Computed values

At the r2SCAN+rVV10 shifted to the HSE06 gap level, C12H8MnN2O4 (C2/c) shows a refractive index n along [010] at λ = 589 nm of 1.63, a n at 589 nm along the indicatrix axis 10° from the crystallographic c axis of 1.86 and a principal refractive index at 589 nm (axis close to the bc-plane normal) of 1.95.
According to r2SCAN+rVV10, W(110) on ZrO2(210) (polar orthorhombic hafnia structure) (remark: this method failed a lab check: a work of adhesion's change between two substrates) has a work of separation of 1.75 J m-2, a work of adhesion (lesser of the work of separation and twice the metal surface energy) of 1.75 J m-2 and a Young's contact angle of 123 °.